Simulation summary

Within DFT (r2SCAN), LiCrS<sub>2</sub> (space group P-3m1) (evaluated at temperature T = 300 K) is found to have a median MFP of heat-carrying phonons of 21 nm, a median group velocity v<sub>g</sub> of the heat carriers of 3.5 km/s and a median relaxation time τ of the heat carriers of 6.5 ps. Within HSE06 with spin–orbit coupling, electrons in Ca2AgScTe4 (space group P2/m) is found to have a maximum S²σ/τ at 300 K of 8.1 ×10¹⁰ W/(m K² s), a maximum S²σ/τ at 600 K of 17 ×10¹⁰ W/(m K² s) and a maximum S²σ/τ at 900 K of 25 ×10¹⁰ W/(m K² s). Within r2SCAN+rVV10 with HSE06 band edges, Sn vacancy in Cu2HgSnTe2Se2 (space group C2) (in the growth that favours it most) is found to have an E<sub>f</sub>(q = +2, E<sub>F</sub> = E<sub>VBM</sub>) of 1.64 eV, an E<sub>f</sub>(q = +1, E<sub>F</sub> = E<sub>VBM</sub>) of 1.99 eV and an E<sub>f</sub>(q = -2, E<sub>F</sub> = E<sub>VBM</sub>) of 3.06 eV. oxovanadium(V) phosphate (space group P4/n) (evaluated at temperature T = 600 K) was studied in r2SCAN+rVV10, where its third- to second-order force ratio F<sub>3</sub>/F<sub>2</sub> in percent at classical thermal displacements equals 19, its percentage of the inverse lifetime of heat-carrying phonons due to four-phonon collisions equals 15 and its 100 × κ<sub>C</sub>/(κ<sub>P</sub> + κ<sub>C</sub>) equals 11. WNi<sub>3</sub>Rh<sub>2</sub> (space group Cmmm) was studied in DFT (r2SCAN), where its bandgap calculated with spin–orbit coupling (SOC) equals 0.00 eV. Within DFT (r2SCAN), MnCuAuZn (space group F-43m) is found to have a per-atom electron population of the occupied Zn(3d) states of 10 and a band center ε_3d − E<sub>F</sub> of occupied Zn states of -7.78 eV. Within r2SCAN+rVV10, monolayer WSi2N4 on Ag(100) is found to have an unrelaxed interfacial cleavage energy of 0.430 J/m2, an interlayer spacing at the contact of 3.10 Å, a WF of the contact of 4.29 eV and a shift of the vacuum level caused by the 2D overlayer of -0.786 eV. AlVO<sub>3</sub> (space group Pnma) was studied in r2SCAN+U, where its m<sub>e</sub>*[010] equals 1.4 m_e, its m<sub>e</sub>* along a equals 2.6 m_e and its electron m* (∥ c) equals 9.1 m_e. LaPdAs (space group P63/mmc) was studied in DFT (r2SCAN), where its EFG tensor eigenvalue V<sub>zz</sub> for La equals -0.26 ×10²¹ V/m², its EFG asymmetry (La) equals 0.00, its magnitude of e²qQ/h at the La site equals 1.29 MHz, its highest zero-field quadrupole resonance frequency of the La nuclei equals 0.276 MHz, its EFG tensor eigenvalue V<sub>zz</sub> for As equals -8.29 ×10²¹ V/m² and its EFG asymmetry (As) equals 0.00. Within DFT (r2SCAN), Ru<sub>2</sub>VGa (space group P4/mmm) is found to have a ρ × λ (worst axis) of 32.6 ×10⁻¹⁶ Ω m². KYCu<sub>2</sub>O<sub>4</sub> (space group P4/mmm) (evaluated at temperature T = 300 K) was studied in DFT (r2SCAN), where its κ<sub>L</sub> along a equals 13 W/mK, its κ<sub>L</sub> along b equals 13 W/mK and its lattice thermal conductivity κ<sub>l</sub> in the c direction equals 2.3 W/mK. Within r2SCAN+rVV10 shifted to the HSE06 gap, RbTb<sub>2</sub>Ag<sub>3</sub>Te<sub>5</sub> (space group Cmcm) is found to have a n<sub>a</sub>(589 nm) of 3.63, a b-axis refractive index at 589 nm of 3.44 and an index of refraction along c at a wavelength of 589 nm of 3.72. Within r2SCAN+rVV10, a Fm-3m NbN (100)/I23 Bi<sub>12</sub>SiO<sub>20</sub> (100) junction (remark: this method failed a lab check: work of separation) is found to have a work of separation (WoS) of 1.87 J/m2. Within r2SCAN+U, Fr<sub>2</sub>MnV<sub>2</sub>O<sub>6</sub>Br<sub>2</sub> (space group Cmm2) is found to have a nearest-neighbour bond length d(V–O) of 1.62 Å, a nearest-neighbour bond length d(Mn–O) of 2.03 Å, a nearest-neighbour bond length d(Mn–Br) of 2.59 Å and a nearest-neighbour bond length d(Fr–O) of 3.26 Å. Within DFT (r2SCAN), the yttrium pentaphosphide (0 0 1) surface (space group P2<sub>1</sub>/m) (slab thickness = 5.2 Å) is found to have a workfunction of 4.75 eV. Within DFT (r2SCAN), CrRh<sub>6</sub>Zn (space group P4/mmm) is found to have a ⟨q<sub>Bader</sub>⟩(Cr) of 1.05 e, a ⟨q<sub>Bader</sub>⟩(Rh) of -0.26 e and a ⟨q<sub>Bader</sub>⟩(Zn) of 0.52 e. Ba4PtTi2O10 (space group Cmce) (at 600 K) was studied in DFT (r2SCAN), where its third- to second-order force ratio F<sub>3</sub>/F<sub>2</sub> in percent at classical thermal displacements equals 22, its percentage of the inverse lifetime of heat-carrying phonons due to four-phonon collisions equals 22 and its 100 × κ<sub>C</sub>/(κ<sub>P</sub> + κ<sub>C</sub>) equals 44. Within r2SCAN+rVV10, a neutral tellurium monovacancy (VTe) in BiSb<sub>3</sub>Te<sub>6</sub> (space group R3m) (under Te-rich growth conditions, 3a site at x = 0, y = 0, z = 0.41) is found to have a formation energy of the unrelaxed defect of 1.75 eV and a ΔM<sub>tot</sub> of 0.0 Bohr magnetons. Within PET-OMat-S (machine-learned potential), Ga4Cd (space group C2/m) is found to have a volume of 21.0 Å3/atom. Sm<sub>2</sub>Te<sub>4</sub>O<sub>11</sub> (space group C2/c) was studied in DFT (r2SCAN), where its n-type DOS effective mass equals 3.8 m_e, its conduction-band effective DOS at 300 K equals 1.8e+20 cm^-3, its energy offset of the second conduction band from the first equals 0.01 eV, its valence-band hole effective mass equals 2.1 m_e, its density-of-states mass m<sub>d</sub>* for holes equals 2.3 m_e and its effective density of states in the valence band at 300 K equals 8.9e+19 cm^-3. Within r2SCAN+U, MgMn5Ti(PO4)6 (space group P1) is found to have an EFG tensor eigenvalue V<sub>zz</sub> for Mg of -0.89 ×10²¹ V/m², an EFG asymmetry (Mg) of 0.05, a magnitude of e²qQ/h at the Mg site of 4.28 MHz, a highest zero-field quadrupole resonance frequency of the Mg nuclei of 1.28 MHz, an EFG tensor eigenvalue V<sub>zz</sub> for Ti of -1.05 ×10²¹ V/m² and an EFG asymmetry (Ti) of 0.73. the FeB-type YPt (1 0 2) surface (space group Pnma) was studied in r2SCAN+rVV10, where its surface energy per unit area equals 1.50 J/m2. Within DFT (r2SCAN), KLiSn (space group I4/mmm) is found to have a NN Sn–Sn separation of 2.85 Å, a nearest-neighbour bond length d(Li–Sn) of 2.88 Å and a nearest-neighbour bond length d(K–Sn) of 3.68 Å. Within HSE06+D3(BJ), HfVSe<sub>2</sub>Te<sub>2</sub> (space group P2/m) is found to have a calculated energy gap of 0.00 eV.